Simulation summary

[r2SCAN+rVV10] CrPHS (R3m): energy above the convex hull = 207 meV per atom, cohesive energy per atom = 3.54 eV/atom, D_calc = 3.56 g/cm³
[DFT-r2SCAN] Mg₃Pt₄Zn (I4/mmm) (remark: metallic, and in good metals electrons carry most of the heat): K/G = 2.26, longitudinal speed of sound = 4.35 km/s, transverse sound velocity = 2.30 km/s, mean sound speed = 2.57 km/s, ΘD = 309 K, minimal lattice thermal conductivity (k_min) = 0.82 W m⁻¹ K⁻¹
[DFT-HSE06] AgInF₄ (Cmmm): calculated minimum vertical gap between the valence and conduction bands = 2.92 eV, calculated electronic band gap Eg with SOC included = 2.87 eV
[DFT-r2SCAN] MgZn₂CrN₄ (Pmn2₁): effective electron mass in the c direction = 1.3 m0, conduction-band effective mass along a = 1.5 m0, electron effective mass along the b axis = 12 m0
[r2SCAN+rVV10] HgSn₃SbAs (P2₁/m): density of states at the Fermi energy = 0.40 per eV per atom
[DFT-r2SCAN] Ba₂Zn₄Ga₃Si (P4̄m2): spectral reflectance R(λ) at 450 nm = 53 %, spectral reflectance R(λ) at 550 nm = 51 %, spectral reflectance R(λ) at 633 nm = 52 %, spectral reflectance R(λ) at 650 nm = 52 %
[r2SCAN+rVV10 with HSE06 band edges] Ba₁₃Sn₈Si₆As₂₂ (I4̄2m), In-on-Sn substitution (In(Sn)) (remark: further charges may be stable): number of unpaired electrons in the 0 charge state = 1, number of unpaired electrons in the -1 charge state = 0.00
[DFT-r2SCAN] Ba₃MgTiWO₉ (P6₃mc): C11 = 217 GPa, C12 = 79.4 GPa, C13 = 60.5 GPa, C33 = 245 GPa, C44 = 51.4 GPa
[r2SCAN+rVV10] Cd3O2S (Cc): net magnetization = 0.00 μB per atom
[r2SCAN+rVV10] Cd(OH)F (Pmn2₁), (010) facet: E_vac − E_CBM (semilocal DFT) = 4.71 eV, surface ionization potential (semilocal DFT) = 7.23 eV
[r2SCAN+rVV10] amorphous silicon-nitrogen-hydrogen (43 at.% Si, 31 at.% N and 26 at.% H, density 2.495 g/cm³) (remark: a learned potential made the glass): harmonic phonon specific heat at 500 K = 1.08 J/g·K, harmonic phonon specific heat at 600 K = 1.17 J/g·K
[r2SCAN+U shifted to the HSE06 gap] Ba3SrU2O9 (C2): static refractive index n(0) = 1.97, high-frequency dielectric constant = 3.89, refractive index n (λ = 589 nm) = 2.01, long-wavelength refractive-index anisotropy = 0.020, birefringence at 589 nm = 0.020, constringence = 35
[r2SCAN+rVV10] amorphous Zr₀.₄Bi₀.₃₄Te₀.₂₆O₁.₈₃ (remark: a learned potential made the glass; this method failed its lab check; its conductivities tend to be low): Allen-Feldman thermal conductivity at 100 K = 0.288 W m⁻¹ K⁻¹, Allen-Feldman thermal conductivity at 150 K = 0.395 W m⁻¹ K⁻¹, Allen-Feldman thermal conductivity at 200 K = 0.474 W m⁻¹ K⁻¹, Allen-Feldman thermal conductivity at 250 K = 0.530 W m⁻¹ K⁻¹, Allen-Feldman thermal conductivity at 400 K = 0.618 W m⁻¹ K⁻¹, Allen-Feldman thermal conductivity at 500 K = 0.645 W m⁻¹ K⁻¹
[DFT-r2SCAN] Mg₂VO₃(PO₄) (Cm): average partial charge on magnesium by Bader partitioning = 1.78 e, average partial charge on vanadium by Bader partitioning = 2.34 e, average partial charge on phosphorus by Bader partitioning = 3.89 e, average partial charge on oxygen by Bader partitioning = -1.40 e
[r2SCAN with HSE06 band edges] HfGa3 on GaAs(001) (remark: this method failed its lab check): n-type SBH = 0.67 eV, p-type SBH = 0.55 eV
[DFT-r2SCAN] VGa2Al8 (C2/m): principal component of the electric field gradient at the vanadium site = 2.32 ×10²¹ V/m², electric field gradient asymmetry η at the vanadium nucleus = 0.47, magnitude of the V quadrupole coupling constant = 2.92 MHz, highest V NQR frequency = 0.612 MHz, principal component of the electric field gradient at the gallium site = 1.20 ×10²¹ V/m², electric field gradient asymmetry η at the gallium nucleus = 0.85
[DFT-r2SCAN] PdAuAl₄ (P4/mmm): Pd 4d PDOS per atom integrated over occupied states = 9.3, occupied Pd 4d band centre relative to EF = -4.36 eV, Au 5d PDOS per atom integrated over occupied states = 9.5, occupied Au 5d band centre relative to EF = -6.19 eV, Al 3p PDOS per atom integrated over occupied states = 2.1, occupied Al 3p band centre relative to EF = -3.56 eV
[r2SCAN with HSE06 band edges] Ba₂VN₃ (Cmce), N monovacancy (v(N)), 8f site at (0, 0.1, 0.37) (remark: further charges may be stable): number of unpaired electrons in the +2 charge state = 1, number of unpaired electrons in the +1 charge state = 0.00
[DFT-r2SCAN] Na₂Ga₂GeS₆ (Fdd2): average Bader volume of Na = 10.7 Å3, average Bader volume of Ga = 12.3 Å3, average Bader volume of Ge = 12.6 Å3, average Bader volume of S = 33.4 Å3
[DFT-HSE06] TlBa₂NbO₆ (I4/m): net magnetization = 0.00 μB per atom
[DFT-r2SCAN] SrCu₄Sn₂ (I4/mcm), (110) facet, outermost layer 2 Sr, subsurface Sn: work function Φ = 2.41 eV
[DFT-PBEsol] BaScAuTe₃ (Cmcm), (110) facet, film 4.2 angstroms in thickness (remark: doubtful: the cells may differ in a second way, such as a distortion that only some of them made, so their differences needn't come from the stated change): CBM depth below vacuum = 3.92 eV
[MACE-MPA-0 (machine-learned potential)] ErAl₂ (Fd3̄m): volume per atom = 20.0 Å³ per atom
[r2SCAN+rVV10] La₂Sb₀.₂₅Bi₀.₇₅ (I4/mmm), statistically disordered mixed crystal: formation energy per atom = -0.97 eV/atom
[DFT-r2SCAN] CsKNa₂Te₂ (P4mm), +1.2% biaxial strain parallel to (110): minimum optical phonon frequency ω_min at the Γ point (imaginary modes negative) = 48.85 1/cm
[r2SCAN+rVV10] C₁₁H₁₁ClN₂Sn (P1̄): energy above the convex hull = 156 meV per atom, cohesive energy per atom = 4.91 eV/atom, D_calc = 1.95 g/cm³, ΔHf (incl. SOC) = -0.111 eV/atom
[r2SCAN+SOC] CoRhZnSn (F4̄3m): orbital moment μL of Co for spins parallel to the c axis = 0.047 μ_B, m_orb(Co) for M ∥ a = 0.057 μ_B
[r2SCAN+rVV10] Fe2P-type BaCl₂, temp. 300 K: percentage ratio of third-order to harmonic forces under classical thermal sampling = 21, 4ph percentage of the scattering rate of heat-carrying modes = 13, percentage of κ_lat carried by phonon coherences = 20
[DFT-r2SCAN] Hf₂ZrAu₆ (C2/m): ħω_p = 3.24 eV, √⟨v_F²⟩ = 3.77 ×10⁵ m/s, resistivity–mean free path product (ρλ) = 19.1 ×10⁻¹⁶ Ω m², minimum plasma energy ħω_p = 2.88 eV, maximum Drude plasma frequency = 3.77 eV, ρ0λ along the best axis = 13.7 ×10⁻¹⁶ Ω m²
[BEEF-vdW] LaCuGa₂Al (I4̄m2), fixed LaAgGa₂Al cell: calculated band gap = 0.00 eV
[DFT-r2SCAN] Zr₂MoB₂ (P4/mbm): magnitude of the Mo quadrupole coupling constant = 5.16 MHz, highest Mo NQR frequency = 1.55 MHz, principal component of the electric field gradient at the boron site = -0.42 ×10²¹ V/m², electric field gradient asymmetry η at the boron nucleus = 0.97, magnitude of the B quadrupole coupling constant = 0.414 MHz, highest B NQR frequency = 0.238 MHz
[r2SCAN+rVV10 with HSE06 band edges] C2221 Y3TaO7(010) on Pca21 HfO2(100): VBO (Y₃TaO₇ − HfO₂) = 1.81 eV, CBO (Y₃TaO₇ − HfO₂) = 0.832 eV